Computed values

| Compound | Space group | Functional | Result |
|---|---|---|---|
| MgO | #166 | r²SCAN | mean net atomic charge of Mg from Bader analysis 1.74 e; mean net atomic charge of O from Bader analysis -1.74 e |
| NaCoNbS3 | P21/m | r²SCAN | mean net atomic charge of Na from Bader analysis 0.88 e; mean net atomic charge of Co from Bader analysis 0.45 e; mean net atomic charge of Nb from Bader analysis 1.81 e; mean net atomic charge of S from Bader analysis -1.04 e |